KCuPd2F8 (P-1) by DFT-r2SCAN → V/N 15 Å^3/atom